Computed values

| formula | space group | case | theory | remark | surface energy per unit area [J/m2] |
|---|---|---|---|---|---|
| SrMg8Al4 | I4/mmm | (321) surface | DFT-r2SCAN | - | 0.8 |
| SrCu4Sn2 | I4/mcm, tetragonal | (101) facet, 8.4-Å-thick slab | DFT-HSE06 | doubtful: it includes the strain energy of another functional's geometry | 0.9 |
| HfSeI | P42/mmc, tetragonal | (100) facet | DFT-r2SCAN | - | 0.2 |
| Ca3Pd | Pnma, orthorhombic | (010) facet, 9.6-Å-thick slab | MACE-MPA-0 (machine-learned potential) | - | 0.4 |
| YRe2AlC | Cmcm, orthorhombic | (111) facet | DFT-r2SCAN | - | 2.1 |
| ScNi4Al3 | R-3m | (11-20) surface, no spin | DFT-r2SCAN | - | 1.6 |
| TbIr3B2 | P6/mmm, hexagonal | (11-22) facet | DFT-r2SCAN | - | 2.1 |
| Hf3BN2 | Immm | (010) surface, ending in Hf3BN2 over Hf3BN2 | DFT-r2SCAN | - | 1.7 |
| SrNdAlGeO6 | R3 | (11-20) surface | DFT-r2SCAN | - | 1.5 |
| SrZn2As2 | P-3m1, trigonal | (10-11) facet | DFT-r2SCAN | - | 0.4 |
| GaAlBi2 | P-4m2, tetragonal | (001) facet | DFT-r2SCAN | - | 0.6 |
| MgFe6Ge6 | P6/mmm, hexagonal | (0001) facet | DFT-r2SCAN | - | 1.3 |